Computed values

Within DFT-r2SCAN, tetragonal dimolybdenum boride [I4/mcm] is found to have a cell volume of 146.2 Å³, a number of formula units Z of 4 and a volume per atom of 12.18 Å³.
Ni₄Al₃Si [P3̄m1] was studied in DFT-r2SCAN, where its unit cell volume equals 98.48 Å³, its number of atoms in the cell equals 8 and its volume per atom equals 12.31 Å³.
Al₆TeO₁₂ [P1̄] was studied in DFT-HSE06, where its unit cell volume equals 350.4 Å³ and its number of formula units Z equals 2.
Within PET-OMAD-S (machine-learned potential), MgSnSSe [Pmm2] is found to have a unit cell volume (4 atoms) of 90.42 Å³.
Within DFT-r2SCAN, SrPt₅Si₂ [Immm] is found to have a unit cell volume (16 atoms) of 272.8 Å³ and a volume per atom of 17.05 Å³.
BaB₂HfO₆ [R3̄] was studied in MACE-MPA-0+D3(BJ) (machine-learned potential), where its unit cell volume (hexagonal axes, Z = 3) equals 393.4 Å³.
Within WC, In₂AlAs₃ [P3̄m1] is found to have a unit cell volume of 126.7 Å³ and a number of atoms in the cell of 6.
SrIrH₇ [P2₁2₁2] was studied in r²SCAN+rVV10, where its unit cell volume (Z = 2) equals 170.8 Å³.
GdYO₃ [Pnma] was studied in DFT-r2SCAN, where its unit cell volume equals 291.8 Å³, its number of atoms in the cell equals 20 and its volume per atom equals 14.59 Å³.
Nb3Cu2AuZn6 [Cmmm] was studied in DFT-r2SCAN, where its unit cell volume equals 353.6 Å³ and its number of atoms in the cell equals 24.
FeB-type titanium monosilicide [Pnma] was studied in revPBE, where its unit cell volume equals 121.2 Å³, its number of formula units Z equals 4 and its volume per atom equals 15.15 Å³.
Within DFT-r2SCAN, Ga6AlP6Sb [R3m] is found to have a unit cell volume (hexagonal axes) of 898.9 Å³ and a number of atoms in the cell of 42.
W₂Mo₅ [C2/m] was studied in DFT-PBEsol, where its volume of the unit cell (Z = 2) equals 215.9 Å³.
InSbSe [P3m1] was studied in optB86b-vdW, where its cell volume V (6 atoms) equals 186.6 Å³.
Within DFT-PBEsol, HfMo₂WN₂ [P4mm] is found to have a conventional cell volume (Z = 1) of 73.60 Å³.
Within DFT-PBEsol, InAlPSb [P2₁/m] is found to have a cell volume V of 176.9 Å³ and a number of formula units Z of 2.